{"compound": "film of TiN(100) on HfSe3(001)", "method": "r2SCAN+rVV10", "shortest distance across the interface [angstrom]": 2.88, "interface dipole Δ [eV]": -2.23}
{"compound": "Immm V3B4(001) on I41md TaP(001)", "method": "r2SCAN+rVV10", "shortest distance across the interface [angstrom]": 2.42, "contact potential difference [eV]": -0.406}
{"compound": "film of Ta2B(001) on InGaO3(11-20)", "method": "r2SCAN+rVV10", "shortest distance across the interface [angstrom]": 2.02, "interface dipole Δ [eV]": 1.15}
{"compound": "P6322 Ni3N(0001) on F-43m BP(110)", "method": "r2SCAN+rVV10", "shortest distance across the interface [angstrom]": 2.02, "interface dipole Δ [eV]": -0.16}
{"compound": "film of W2C(010) on BAs(110)", "method": "r2SCAN+rVV10", "shortest distance across the interface [angstrom]": 1.60, "interface dipole Δ [eV]": -0.562}
{"compound": "film of ZrSi2(010) on 4H SiC(11-20)", "method": "r2SCAN+rVV10", "shortest distance across the interface [angstrom]": 1.91, "interface dipole Δ [eV]": 0.768}
{"compound": "film of HoHg(110) on LaNbO4(010)", "method": "r2SCAN+rVV10", "shortest distance across the interface [angstrom]": 2.14, "interface dipole Δ [eV]": 0.58}
{"compound": "film of ZrRu(110) on SrWO4(001)", "method": "r2SCAN+rVV10", "shortest distance across the interface [angstrom]": 2.05, "interface dipole Δ [eV]": 1.01}